{"compound": "Ca2La3Ge5", "space_group": "C2221", "method": "DFT-r2SCAN", "unit cell volume [Å³]": 2138, "number of atoms in the cell": 80, "volume per atom [Å³]": 26.73}
{"compound": "Na2MnOF4", "space_group": "Cmc21", "method": "PBE+U", "unit cell volume [Å³]": 455.4, "number of atoms in the cell": 32, "volume per atom [Å³]": 14.23}
{"compound": "Pd3PtNi4Sn8", "space_group": "I4mm", "method": "PET-OMat-S (machine-learned potential)", "unit cell volume (32 atoms) [Å³]": 588.2, "volume per atom [Å³]": 18.38}
{"compound": "Sc5AlN6", "space_group": "Cmmm", "method": "PET-OMAD-S (machine-learned potential)", "unit cell volume (24 atoms) [Å³]": 257.6}
{"compound": "fcc Cu", "method": "PBE+D3(BJ)", "unit cell volume [Å³]": 46.13, "number of atoms in the cell": 4, "volume per atom [Å³]": 11.53}
{"compound": "Tl2CN2", "space_group": "P-1", "method": "HSE06+D3", "unit cell volume (15 atoms) [Å³]": 297.1, "volume per atom [Å³]": 19.81}
{"compound": "Mo4GaTe4Se4", "space_group": "F-43m", "method": "DFT-PBEsol", "unit cell volume [Å³]": 1187, "number of atoms in the cell": 52, "volume per atom [Å³]": 22.84}
{"compound": "Ga3PSb2", "space_group": "P3m1", "method": "DFT (LDA)", "unit cell volume (6 atoms) [Å³]": 150.2}